We ran r2SCAN+rVV10 on AcSm₂K₃Se₆ (C2/m, monoclinic) and found that its hole mass (along a) is 0.67 m_e, its hole mass (along b) is 0.67 m_e and its hole mass (normal to the ab plane) is 2.8 m_e.
We ran r2SCAN+rVV10 on In₄Hg₃Cl₄ (Amm2, orthorhombic) and found that its hole mass (along b) is 0.27 m_e, its hole mass (along c) is 2.0 m_e and its hole mass (along a) is 3.0 m_e.
We ran r2SCAN+U on CrRbCs₂OF₅ (Fmm2, orthorhombic) and found that its hole mass (along b) is 5.5 m_e and its hole mass (along a) is 7.0 m_e.
We ran r2SCAN+rVV10 on Rb3ErSc2Se6 (C2/m) and found that its hole mass (along a) is 0.46 m_e, its hole mass (along b) is 0.46 m_e and its hole mass (normal to the ab plane) is 3.9 m_e.
We ran DFT (r2SCAN) on WGaAcO₆ (P312, trigonal) and found that its hole mass (in the ab plane) is 2.2 m_e and its hole mass (along c) is 1.4 m_e.
When AuKSe₅ (Ibam, orthorhombic) is calculated with r2SCAN+rVV10, the hole mass (along c) is 1.6 m_e, the hole mass (along b) is 1.7 m_e and the hole mass (along a) is 4.1 m_e.
We ran r2SCAN+rVV10 on KTl2NdBr6 (R3) and found that its hole mass (in the ab plane) is 3.0 m_e and its hole mass (along c) is 18 m_e.
We ran DFT (r2SCAN) on K₂Cu₅(OH)₄Cl₈·2H₂O (Pc, monoclinic) and found that its hole mass (along c) is 4.7 m_e and its hole mass (along b) is 7.2 m_e.
When AlLiGeS₄ (I-4, tetragonal) is calculated with DFT (r2SCAN), the hole mass (in the ab plane) is 2.5 m_e and the hole mass (along c) is 3.1 m_e.
We ran r2SCAN+U on RaCoO2Cl (Cmcm) and found that its hole mass (along c) is 2.4 m_e and its hole mass (along a) is 13 m_e.
When InBi₂Se₄Cl (C2/m, monoclinic) is calculated with r2SCAN+rVV10, the hole mass (at 11° from a) is 0.38 m_e, the hole mass (along b) is 0.47 m_e and the hole mass (at 11° from the normal to the ab plane) is 1.2 m_e.
We ran DFT (r2SCAN) on RbTa₃O₁₂Te₂ (Pbcm, orthorhombic) and found that its hole mass (along a) is 2.3 m_e and its hole mass (along b) is 14 m_e.